Simulation summary

| formula | space group | method | remark | result |
|---|---|---|---|---|
| cubic TiTaMoIr | F-43m, No. 216 | r2SCAN | - | density of states at the Fermi level with spin-orbit coupling 0.23 per eV per atom |
| cubic zirconium pyrophosphate | Pa-3, No. 205 | r2SCAN | - | V_zz at the Zr nucleus 0.51 ×10²¹ V/m²; η of the EFG at Zr 0.00; absolute value of the nuclear quadrupole coupling constant of zirconium 2.17 MHz; highest nuclear quadrupole resonance frequency of zirconium 0.650 MHz; V_zz at the P nucleus 5.50 ×10²¹ V/m²; η of the EFG at P 0.00 |
| BaCu(CO3)F2 | Pbcm | HSE06 | - | largest sphere-integrated Cu moment magnitude 0.78 μB |
| tetragonal Sr2NiSbO6 | I4/m, No. 87 | r²SCAN+U | - | one-dimensional rms displacement of Sr atoms at 0 K 0.040 angstrom; one-dimensional rms displacement of Ni atoms at 0 K 0.036 angstrom; one-dimensional rms displacement of Sb atoms at 0 K 0.028 angstrom; one-dimensional rms displacement of O atoms at 0 K 0.059 angstrom |
| tetragonal LaHfCu2 | P4/mmm, No. 123 | r²SCAN+SOC | doubtful: it includes the strain energy of another functional's geometry | heat of formation -0.1 eV/atom |
| tetragonal La2IrIn8 | P4/mmm, No. 123 | r2SCAN | metallic, and in good metals electrons carry most of the heat | electronic thermal conductivity LσT at room temperature (Wiedemann–Franz) 33 W/mK; B/G 1.79; speed of sound (longitudinal) 3.76 km s⁻¹; S-wave velocity V_S 2.13 km s⁻¹; average speed of sound 2.37 km s⁻¹; θ_D 240 K; amorphous limit of the lattice thermal conductivity 0.52 W/mK |
| amorphous Zr24.3Y10.9O64.9 | - | r²SCAN+rVV10 | a learned potential made the glass | harmonic lattice specific heat C_V at 500 K 0.533 kJ/(kg K); harmonic lattice specific heat C_V at 600 K 0.550 kJ/(kg K) |
| C2H5F6N2Sb | P21/c | r²SCAN+rVV10 | - | ⟨V_Bader⟩(Sb) 8.1 Å³; ⟨V_Bader⟩(C) 8.3 Å³; ⟨V_Bader⟩(N) 15.9 Å³; ⟨V_Bader⟩(H) 3.3 Å³; ⟨V_Bader⟩(F) 15.5 Å³ |